r2SCAN+rVV10 run on TlSbP2Se6 [P21] finished: energy of formation = -0.26 eV/atom
r2SCAN run on Al5Ga3Sb4As4 [Cm] finished: energy of formation = -0.20 eV/atom
r2SCAN run on Li2AgPb [F-43m] finished: energy of formation = -0.30 eV/atom
PET-MAD-S 1.6 (machine-learned potential) run on francium cesium scandium fluoride FrCs2ScF6 [I4/m, No. 87] finished: energy of formation = -3.53 eV/atom